AgRu₂V₃O₁₂ (space group P1̄) was studied in Meep, on r2SCAN+U with the gap of HSE06, where its wire-grid extinction ratio (ER) at λ = 248 nm equals 22.4 dB and its TM transmittance of the wire-grid polarizer at 248 nm equals 48 %.
Within r²SCAN, Sr2CdO2Br2 (space group C2/m) is found to have a mean Bader basin volume V_Bader of Sr of 18.8 Å^3, a mean Bader basin volume V_Bader of Cd of 18.5 Å^3, a mean Bader basin volume V_Bader of O of 16.4 Å^3 and a mean Bader basin volume V_Bader of Br of 36.9 Å^3.
Within r²SCAN, LiTh₂Ir₄Si₃ (space group P4̄m2) is found to have a wavelength of the dip in R(λ) of 560 nm and a minimum reflectance of the dip of 46 %.
LaRhGa₂ (space group Cmmm) was studied in r²SCAN, where its g(EF) equals 0.68 per eV per atom.
Within GGA-PBEsol, Sc₂In₂Al₃N₇ (space group Cm) (uniaxially strained by -2.4% along [010], zero transverse strain) is found to have an orientationally averaged effective hole mass (harmonic average) of 1.086 m₀, a strain energy of 7.060 meV per atom and a uniaxial normal stress (compression negative) of -9.134 GPa.
A neutral Sn vacancy in MgLa9Sn2 (space group P4/mmm) (24-atom cell) was studied in r2SCAN+SOC (remark: doubtful: the average over energy may be far from the value at the Fermi level itself, and can even change the other way), where its mean density of states in a window of roughly ±0.4 eV centred on EF equals 1.350 states/eV per atom.
ordered Cd₀.₂₅Zn₀.₇₅Te (space group I4̄2m) was studied in HSE, where its calculated smallest valence-to-conduction band separation at the same k-point equals 2.00 eV and its calculated Eg^SOC equals 1.69 eV.
Within r2SCAN+U, YbCu₂Mo₃O₁₂ (space group P2₁/m) is found to have a μ_0M_s of 0.096 T and a spin polarization at the Fermi level of -100 %.
MnPt₂O₆ (space group P3̄1m) was studied in r2SCAN+SOC, where its magnetocrystalline anisotropy constant equals 1.41 MJ/m³ and its magnetocrystalline anisotropy energy equals 0.80 meV per magnetic atom.
LaTaO₄ (lanthanum orthotantalate) (space group P2₁/c) was studied in r²SCAN, where its elastic constant C11 equals 177 GPa, its elastic constant C12 equals 122 GPa, its elastic constant C13 equals 115 GPa, its elastic constant C22 equals 259 GPa, its elastic constant C23 equals 157 GPa and its elastic constant C33 equals 332 GPa.
Within r2SCAN with HSE06 band edges, the Alᵢ defect in chalcopyrite copper aluminium disulphide (at the chemical potential limit most favorable to the defect) is found to have a formation energy at the VBM for charge state +1 of 2.97 eV, a formation energy at the VBM for charge state 0 of 5.32 eV, a formation energy at the VBM for charge state -1 of 8.42 eV and a formation energy at the VBM for charge state -2 of 11.68 eV.
tetragonal Nb₅Si₃ (100)/triclinic HfZrO₄ (001) [baddeleyite (001)] was studied in r2SCAN+rVV10, where its shortest nearest-neighbor distance across the interface equals 1.82 Å and its interface dipole barrier equals 0.350 eV.
Within r²SCAN, Nb₂RuIr (space group P4/mmm) is found to have a calculated E_gap of 0.0 eV.
Within r²SCAN, ScRhPtCu (space group Pmmm) is found to have a volume-specific absorption cross-section σ_abs/V of a small sphere in H₂O (400–700 nm) of 10 μm²/μm³ and a volume-specific absorption cross-section σ_abs/V of a small sphere in H₂O (700–1350 nm) of 4.4 μm²/μm³.
Within r2SCAN+rVV10, C₉H₁₁FN₂O₅ (space group P2₁) is found to have an EFG tensor eigenvalue Vzz for F of 28.0 ×10²¹ V/m² and an EFG asymmetry parameter η at the F site of 0.00.
Within HSE, the Dy_Mg defect in Mg₃MoN₄ (space group Pmn2₁) (2a site at (0, 0.16, 0)) (remark: further charges may be stable; 4f levels left out) is found to have a charge-state transition level (+/0) referenced to the VBM of 3.46 eV and a charge-state transition level (+/0) under the CBM of 0.80 eV.
Within HSE, PrCrTeO₆ (space group P3̄1c) is found to have a clamped-ion dielectric permittivity ε(∞) of 3.77, a refractive index of 1.94, a Δn of 0.121, a sub-bandgap reflectance of 0.102 and an electronic polarizability of 13.6 Å³ per formula unit.
Within r²SCAN, Ca2Ag3 (space group Cmce) is found to have a shear modulus μ of 18 GPa and a modulus of elasticity of 47 GPa.
Within r²SCAN, NaCu₃TiS₄ (space group P4̄3m) is found to have an effective mass of electrons of 1.70 m₀.
Within GGA-PBEsol, ordered SrScIn₀.₅Ga₀.₅ (space group Imma) is found to have a cell volume per atom of 29 Å³/atom.
SrMgAg₂Au₄ (space group R3̄m) was studied in r²SCAN, where its bare Drude plasma energy equals 5.71 eV, its lowest principal unscreened plasma frequency equals 4.41 eV, its lowest-energy plasmon equals 7.22 eV, its −ε1/ε2 at 633 nm equals 1.0, its total solar absorptance of an opaque surface equals 26 % and its light transmittance τv of a 10 nm layer equals 34 %.
Nb₄CoSi(100) (space group P4/mcc) (non-spin-polarized) was studied in r²SCAN, where its work function Φ equals 4.3 eV.
SrYCuSe2S (space group Cmcm) was studied in GW (G0W0@r2SCAN), where its quasiparticle renormalization factor Z at the VBM equals 0.73 and its Z_CBM equals 0.79.
Si₉₃H₇ glass (density 2.303 g/cm³) was studied in r2SCAN+rVV10 (remark: a learned potential made the glass; this method failed its lab check; its conductivities tend to be low), where its thermal conductivity (Allen-Feldman, 600 K) equals 0.777 W/m-K.